Computed values

Calculations on Mg3Hf2Ni2 (space group Cmmm) with r2SCAN yield an electron occupation of the 5d subshell per hafnium atom of 3.3, a band center ε_5d − E_F of occupied Hf states of -2.38 eV, an electron occupation of the 3d subshell per nickel atom of 8.8 and a band center ε_3d − E_F of occupied Ni states of -2.51 eV.
With r2SCAN, we obtain for Mg2N4SrW (space group No. 31) an electron occupation of the 5d subshell per tungsten atom of 3.5, a centre of gravity of the occupied W 5d states with respect to the top of the valence band of -3.30 eV, an electron occupation of the 2p subshell per nitrogen atom of 4.5 and a centre of gravity of the occupied N 2p states with respect to the top of the valence band of -1.89 eV.
Calculations on C6H8N4O2 (space group No. 14) with r2SCAN+rVV10 yield an electron occupation of the 2p subshell per nitrogen atom of 4.0 and a centre of gravity of the occupied N 2p states with respect to the top of the valence band of -6.62 eV.
Calculations on Ba4CaNb3O12 (space group Im-3m) with r2SCAN yield an electron occupation of the 5p subshell per barium atom of 5.9, a band center ε_5p − E_F of occupied Ba states of -13.86 eV, an electron occupation of the 4d subshell per niobium atom of 2.7, a band center ε_4d − E_F of occupied Nb states of -6.25 eV, an electron occupation of the 2p subshell per oxygen atom of 5.0 and a band center ε_2p − E_F of occupied O states of -5.08 eV.
Calculations on Mg2Co5GeB2 (space group P4/mbm) with r2SCAN yield an electron occupation of the 2p subshell per boron atom of 2.8 and a band center ε_2p − E_F of occupied B states of -4.34 eV.
With r2SCAN+U, we obtain for MnO6Sc2Sn (space group No. 146) an electron occupation of the 3d subshell per manganese atom of 5.2, a centre of gravity of the occupied Mn 3d states with respect to the top of the valence band of -2.19 eV, an electron occupation of the 3d subshell per scandium atom of 1.2, a centre of gravity of the occupied Sc 3d states with respect to the top of the valence band of -3.72 eV, an electron occupation of the 5s subshell per tin atom of 0.6 and a centre of gravity of the occupied Sn 5s states with respect to the top of the valence band of -7.35 eV.
With r2SCAN+U, we obtain for Cl6GaTlU (space group No. 163) an electron occupation of the 6s subshell per thallium atom of 2.0, a centre of gravity of the occupied Tl 6s states with respect to the top of the valence band of -3.94 eV, an electron occupation of the 6p subshell per thallium atom of 0.6, an electron occupation of the 4s subshell per gallium atom of 2.0, a centre of gravity of the occupied Ga 4s states with respect to the top of the valence band of -2.79 eV and an electron occupation of the 4p subshell per gallium atom of 0.8.
Calculations on Pt6Rh5W (space group No. 71) with r2SCAN yield an electron occupation of the 5d subshell per tungsten atom of 4.7, a band center ε_5d − E_F of occupied W states of -3.89 eV, an electron occupation of the 4d subshell per rhodium atom of 8.2, a band center ε_4d − E_F of occupied Rh states of -2.73 eV, an electron occupation of the 5d subshell per platinum atom of 8.8 and a band center ε_5d − E_F of occupied Pt states of -4.02 eV.
With r2SCAN+rVV10, we obtain for Cl6Ga2Hf (space group No. 162) an electron occupation of the 4s subshell per gallium atom of 2.0, a centre of gravity of the occupied Ga 4s states with respect to the top of the valence band of -2.68 eV, an electron occupation of the 4p subshell per gallium atom of 0.8, an electron occupation of the 5d subshell per hafnium atom of 2.4, an electron occupation of the 3p subshell per chlorine atom of 5.4 and a centre of gravity of the occupied Cl 3p states with respect to the top of the valence band of -2.98 eV.
With r2SCAN+rVV10, we obtain for As2GaRb5 (space group No. 166) an electron occupation of the 4p subshell per rubidium atom of 6.0, a band center ε_4p − E_F of occupied Rb states of -13.52 eV, an electron occupation of the 4s subshell per gallium atom of 1.2, a band center ε_4s − E_F of occupied Ga states of -7.79 eV, an electron occupation of the 4p subshell per gallium atom of 2.1 and an electron occupation of the 4s subshell per arsenic atom of 1.7.
Calculations on Mg8PtSi2 (space group No. 12) with r2SCAN yield an electron occupation of the 5d subshell per platinum atom of 9.5, a band center ε_5d − E_F of occupied Pt states of -3.65 eV, an electron occupation of the 3p subshell per silicon atom of 4.4 and a band center ε_3p − E_F of occupied Si states of -2.97 eV.
With r2SCAN, we obtain for GaPd5Se (space group No. 123) an electron occupation of the 4d subshell per palladium atom of 9.3, a band center ε_4d − E_F of occupied Pd states of -3.17 eV, an electron occupation of the 4s subshell per gallium atom of 1.2, a band center ε_4s − E_F of occupied Ga states of -7.12 eV, an electron occupation of the 4p subshell per gallium atom of 2.0 and a band center ε_4p − E_F of occupied Ga states of -4.25 eV.